First-principles data

With r2SCAN meta-GGA, we obtain for MoRuGa2Si2 (F222) a bulk modulus of 192 GPa.